First-principles data

Task: estimate the r2SCAN result for disilver trioxide (Ag₂O₃) (Fdd2, No. 43) (remark: doubtful: two programs disagree under PBEsol).
Answer: energy of formation -0.1 eV/atom
When it is measured, the formation enthalpy is 33.9 kJ/mol (298 K).

Task: estimate the r2SCAN result for Ag8SbP2 (C2/m).
Answer: energy of formation 0.1 eV/atom

Q: What does r2SCAN give for CaIrAlO₆ (P-31c, No. 163)?
A: The energy of formation is -1.9 eV/atom.

Q: What does r2SCAN give for rock-salt SnP (Fm-3m)?
A: The energy of formation is 0.0 eV/atom.

Q: What does PET-OMat-S (machine-learned potential) give for RbSc₅Te₈ (C2/m, No. 12)?
A: The energy of formation is -1.3 eV/atom.

Task: estimate the r2SCAN result for CaLa₈Co₂ (C2/m, No. 12).
Answer: energy of formation 0.0 eV/atom

Task: estimate the r2SCAN result for CoIn₂ (P4/mmm, No. 123).
Answer: energy of formation 0.0 eV/atom

Q: What does r2SCAN give for V2Ni4Pt3 (C2/m)?
A: The energy of formation is -0.3 eV/atom.